r2SCAN+rVV10 predicts that AgIn5S8 (P-42m, tetragonal) has a F_vib(50 K) of 34 meV per atom, a F_vib(100 K) of 29 meV per atom, a F_vib(200 K) of 8 meV per atom, a F_vib(298 K) of -23 meV per atom, a F_vib(600 K) of -160 meV per atom and a F_vib(1000 K) of -400 meV per atom. r2SCAN+rVV10 predicts that AgGeLaTe3 (P2_1/m, monoclinic) has a F_vib(50 K) of 16 meV per atom, a F_vib(100 K) of 8 meV per atom, a F_vib(200 K) of -23 meV per atom, a F_vib(298 K) of -66 meV per atom, a F_vib(600 K) of -242 meV per atom and a F_vib(1000 K) of -536 meV per atom. r²SCAN predicts that Al11NO15 (P1, triclinic) has a F_vib(50 K) of 93 meV per atom, a F_vib(100 K) of 93 meV per atom, a F_vib(200 K) of 89 meV per atom, a F_vib(298 K) of 81 meV per atom, a F_vib(600 K) of 25 meV per atom and a F_vib(1000 K) of -101 meV per atom. r2SCAN+rVV10 predicts that CdClHO (P6_3mc, hexagonal) has a F_vib(50 K) of 107 meV per atom, a F_vib(100 K) of 104 meV per atom, a F_vib(200 K) of 89 meV per atom, a F_vib(298 K) of 67 meV per atom, a F_vib(600 K) of -37 meV per atom and a F_vib(1000 K) of -226 meV per atom.